Calculated properties

LiBaSrCuO4 in Pmmm by optB88-vdW → cell volume V (Z = 1) 116.2 Å³
Si2H2Cl4 in P21/c, #14 by PBEsol+D3 → cell volume V 329.4 Å³, number of atoms in the cell 16
TaNbN in Cm, #8 by DFT (PBE) → cell volume V (18 atoms) 243.2 Å³
AuCuSn2 in P3m1 by DFT (PBEsol) → cell volume V (12 atoms) 246.5 Å³
ZnBe2MoN4 in Pmn21, #31 by r2SCAN meta-GGA → cell volume V 158.1 Å³, number of atoms in the cell 16
NaScS2 in R3m, #160 by r2SCAN meta-GGA → cell volume V (hexagonal axes) 245.1 Å³, number of formula units Z 3, volume per atom 20.43 Å³
CaMgGe in P63/mmc by HSE06 hybrid DFT → cell volume V (6 atoms) 141.2 Å³
In2Ga4Bi in P2/m, #10 by r2SCAN meta-GGA → cell volume V (Z = 1) 162.7 Å³
aluminum selenide (Al2Se3) in Cc, #9 by r2SCAN meta-GGA → cell volume V (20 atoms) 507.0 Å³
Ga2AlP2Sb in P3m1, #156 by PET-OMAD-S (machine-learned potential) → cell volume V 136.5 Å³, number of atoms in the cell 6, volume per atom 22.75 Å³
Sr2Pd2Ag in Immm, #71 by r2SCAN meta-GGA → cell volume V (Z = 2) 244.3 Å³
ZnInGaHfN4 in Pm, #6 by r2SCAN meta-GGA → cell volume V 107.7 Å³, number of formula units Z 1, volume per atom 13.46 Å³
CuHg2GaTe4 in I-42m, #121 by PET-OMat-S (machine-learned potential) → cell volume V 517.2 Å³, number of atoms in the cell 16, volume per atom 32.32 Å³
Hf4GaPC2 in P-6m2, #187 by r2SCAN meta-GGA → cell volume V (8 atoms) 125.6 Å³
MnCoZn4 in P4/mmm, #123 by DFT (PBEsol) → cell volume V 75.36 Å³, number of atoms in the cell 6
Ga3PAsSb in P3m1 by MACE-MPA-0 (machine-learned potential) → cell volume V 147.6 Å³, number of atoms in the cell 6, volume per atom 24.61 Å³
V7Cu in Im-3m, #229 by DFT (PBEsol) → cell volume V (Z = 2) 203.1 Å³
VNb2Mn3 in I4/mmm, #139 by BEEF-vdW → cell volume V (Z = 4) 326.2 Å³, volume per atom 13.59 Å³
silver indium sulfide (AgInS2) in R3m, #160 by r2SCAN meta-GGA → cell volume V (hexagonal axes, 12 atoms) 263.0 Å³
LaZrP2 in R-3m, #166 by r2SCAN meta-GGA → cell volume V (hexagonal axes, Z = 3) 269.8 Å³
NiPt in Pm-3m, #221 by DFT (PBEsol) → cell volume V (2 atoms) 25.48 Å³
Bi9O8Te3 in C2/m, #12 by r2SCAN meta-GGA → cell volume V (Z = 2) 827.6 Å³
ordered CsSr0.5Ca0.5Br3 in Fm-3m, #225 by BEEF-vdW → cell volume V 1684 Å³, number of atoms in the cell 40
Ga2Si3O9 in P63/mcm by r2SCAN meta-GGA → cell volume V 307.2 Å³, number of formula units Z 2